{"formula": "Sc2ZnIn", "sg": "P4/mmm", "case": "+6.75% shear strain between [100] and [001]", "xc": "r2SCAN", "frequency of the lowest Γ-point optical mode (negative values denote imaginary frequencies) [1/cm]": 100.8}
{"formula": "In3GaP3As", "sg": "Amm2", "xc": "PBEsol", "frequency of the lowest Γ-point optical mode (negative values denote imaginary frequencies) [1/cm]": 50.82}
{"formula": "Sr2CuZn", "sg": "Amm2", "xc": "PBEsol", "frequency of the lowest Γ-point optical mode (negative values denote imaginary frequencies) [1/cm]": 85.33, "dimensionless electron–phonon coupling λel-ph": 0.272, "electron MFP at 300 K [nm]": 9.635}
{"formula": "Bi2Te3-type In2Te3", "sg": "R-3m", "case": "+1.2% uniaxial strain along [0001]", "xc": "r2SCAN+D3(BJ)", "frequency of the lowest Γ-point optical mode (negative values denote imaginary frequencies) [1/cm]": -46.04}